double perovskite Cs2AgAsCl6 [Fm-3m]
functional: DFT-r2SCAN
volume of the unit cell (Z = 4): 1137 Å³
volume per atom: 28.43 Å³

cubic V4SiTe4Se4 [F-43m]
functional: DFT-r2SCAN
volume of the unit cell: 1288 Å³
number of atoms in the cell: 52

monoclinic NbSbO4 [Cc]
functional: DFT-r2SCAN
volume of the unit cell (Z = 4): 329.3 Å³

face-centered cubic iridium
functional: DFT-PBEsol
volume of the unit cell: 56.32 Å³
number of atoms in the cell: 4
volume per atom: 14.08 Å³

cubic Zr3TiS8 [P-43m]
functional: DFT (LDA)
volume of the unit cell: 230.7 Å³
number of formula units Z: 1

monoclinic Ra2SrHf3O9 [P21/c]
functional: DFT-r2SCAN
volume of the unit cell (Z = 4): 876.6 Å³

hexagonal AuIn [P63/mmc]
functional: PET-OMAD-S (machine-learned potential)
volume of the unit cell: 87.87 Å³
number of atoms in the cell: 4
volume per atom: 21.97 Å³

tetragonal HfCu2 [I4/mmm]
functional: DFT-r2SCAN
volume of the unit cell (Z = 2): 89.16 Å³